an amorphous solid of 77.6% SiO2, 22.4% Na2O by moles was studied in r²SCAN+rVV10 (remark: a learned potential made the glass), where its c_v (harmonic, 500 K) equals 1.01 J g⁻¹ K⁻¹ and its c_v (harmonic, 600 K) equals 1.07 J g⁻¹ K⁻¹.
Within r²SCAN+rVV10, RbInSb [C2/m] is found to have a calculated smallest direct gap of 0.53 eV and a calculated E_g (with SOC) of 0.26 eV.
Within DFT (LDA), ZnYScAl [F-43m] (remark: without LO-TO splitting) is found to have a highest optical phonon frequency at Γ of 272 cm⁻¹.
Within DFT-r2SCAN, Ni2Pt6Al [P42/mnm] is found to have an enthalpy of formation of -0.39 eV atom⁻¹.
An isolated V solute atom in HfGe [Pnma] was studied in DFT-r2SCAN, where its V solution enthalpy equals 0.22 eV, its solution energy of V referenced to its chemical potential at saturation equals 1.08 eV and its relaxation volume of the V solute equals -4.2 Å³.
Ca2LaSbO6 [Pc] was studied in DFT-r2SCAN, where its high-frequency dielectric constant equals 3.80, its ionic dielectric constant ε_ion equals 14.4, its optical index n equals 1.95, its n_max − n_min equals 0.028, its sub-gap reflectivity R equals 0.104 and its electronic polarizability equals 15.7 Å³ per formula unit.
CsYbS2 [P63/mmc] (temp. 300 K) was studied in r²SCAN+rVV10, where its median mean free path (MFP) of heat-conducting phonons equals 31 nm, its median speed of heat-carrying phonons equals 1.6 km/s and its median relaxation time τ of the heat carriers equals 20 ps.
Ca2ZnAsP [Cmc21] was studied in DFT-r2SCAN (remark: signs depend on the cell's orientation), where its electrooptic constant r23 equals 0.62 pm/V, its electrooptic constant r51 equals -0.46 pm/V, its electrooptic constant r42 equals -0.17 pm/V, its electrooptic constant r13 equals -0.14 pm/V and its electrooptic constant r33 equals 0.09 pm/V.
Within DFT-HSE06, Hg2BrF2 [P-1] is found to have a calculated E_g of 2.80 eV.
Within PET-OMAD-S (machine-learned potential), Ge2MgS2Te [P3m1] (remark: without LO-TO splitting) is found to have a highest optical phonon frequency at Γ of 273 cm⁻¹.
BaPdAgGa [R3m] was studied in HSE12s, where its mean density of states in a window of roughly ±0.2 eV centred on E_F equals 0.557 states/eV per atom, its average electron speed at the Fermi level equals 5.803 10⁵ m/s, its Voigt–Reuss–Hill shear modulus equals 17.37 GPa, its Hill Young's modulus E_H equals 46.46 GPa, its elastic stiffness c11 equals 87.10 GPa and its elastic stiffness c12 equals 46.92 GPa.
Within DFT-r2SCAN, a (10-10)-oriented surface of Laves phase Mg2Cu3Si (Mg2Cu termination above 2 Cu) is found to have a mean in-plane tensile surface stress of 1.5 N/m.
Electrons in the conduction band of Ba2Mg3F10 [C2/m] was studied in HSE06 + spin-orbit coupling, where its Seebeck coefficient at room temperature and a carrier concentration of 1e+18 cm⁻³ equals -405 μV/K, its Seebeck coefficient at room temperature and a carrier concentration of 1e+19 cm⁻³ equals -214 μV/K and its Seebeck coefficient at room temperature and a carrier concentration of 1e+20 cm⁻³ equals -68 μV/K.
Ce2N2Se [P-3m1] ((0001) biaxial strain, ε = -2%) was studied in DFT-PBEsol, where its E(ε) − E(0) equals 11.77 meV/atom and its average in-plane normal stress (+ tensile, − compressive) equals -5.202 GPa.
the barium hexafluoronickelate(IV) (11-20)/rhombohedral alumina(0001) heterointerface was studied in r²SCAN+rVV10 with HSE06 band edges, where its valence band step from Al2O3 to BaNiF6 equals -2.35 eV and its conduction band step from Al2O3 to BaNiF6 equals -6.57 eV.
LaCo2Al [R-3m] was studied in DFT-r2SCAN, where its enthalpy of formation equals -0.22 eV atom⁻¹.
ZrP2O6F2 [P-3m1] was studied in HSE06+D3, where its net spin moment equals 0.00 μ_B/atom.
A (101)-oriented surface of BaMn2Ge2 [I4/mmm] (a half layer of Ba termination above Mn) was studied in DFT-r2SCAN, where its work function Φ equals 2.08 eV.
Within DFT-r2SCAN, PdAu2Zn [P4/mmm] is found to have a Pd 4d partial density of states at the Fermi level per eV per Pd atom of 0.090, an Au 5d partial density of states at the Fermi level per eV per Au atom of 0.051 and a Zn 3d partial density of states at the Fermi level per eV per Zn atom of 0.003.
Within DFT-r2SCAN, NbRhCuIn [F-43m] is found to have a calculated smallest direct gap of 0.85 eV.
Within r²SCAN+rVV10, a film of ScAlCO(11-20) on cesium dichloroiodide (10-11) is found to have a work per unit area to separate the interface into two free surfaces of 1.84 J m⁻², a closest atomic contact across the interface of 2.21 angstrom and an interface dipole potential of -1.38 eV.
Within HSE06 + spin-orbit coupling, Cd2Sn2Sb3P [C2] is found to have a σ/τ (undoped, 300 K) of 0.0044 ×10¹⁸ per Ω m s, a σ/τ (undoped, 600 K) of 0.15 ×10¹⁸ per Ω m s and a σ/τ (undoped, 900 K) of 0.60 ×10¹⁸ per Ω m s.
NaFe4In2SbO12 [Pmma] was studied in r²SCAN+U, where its theoretical density equals 5.59 g/cm³.
C12H14N2S6 [P-1] was studied in r²SCAN+rVV10, where its elastic stiffness C24 equals 3.8 GPa, its elastic stiffness C25 equals 0.2 GPa, its elastic stiffness C26 equals 1.0 GPa, its elastic stiffness C34 equals -1.3 GPa, its elastic stiffness C35 equals -6.6 GPa and its elastic stiffness C36 equals -0.7 GPa.